Computed values

## HfI4 in C2/c, Se on I's site, site 8f at 0.06 0.12 0.62
HSE06 results
(0/+1) thermodynamic transition level above the valence band edge: 0.67 eV
(0/+1) thermodynamic transition level below the conduction band edge: 2.20 eV
(-1/0) thermodynamic transition level above the valence band edge: 0.85 eV
(-1/0) thermodynamic transition level below the conduction band edge: 2.02 eV